Calculated properties

At the WC level, the Ti-Nb-Al compound TiNbAl4 (space group F-43m) shows a volume of the conventional unit cell (Z = 4) of 376.3 Å³ and a volume per atom of 15.68 Å³.